[DFT-PBEsol] α-Pd3Nb: unit cell volume = 119.6 Å³, number of atoms in the cell = 8
[DFT-r2SCAN] TcCaF6 (R-3): unit cell volume (hexagonal axes, Z = 3) = 384.0 Å³
[PET-OMat-S (machine-learned potential)] Ag2SrGeS4 (I222): unit cell volume = 371.6 Å³, number of atoms in the cell = 16, volume per atom = 23.22 Å³
[DFT-PBEsol] NbHfCSi (P4/mmm): unit cell volume = 58.31 Å³, number of formula units Z = 1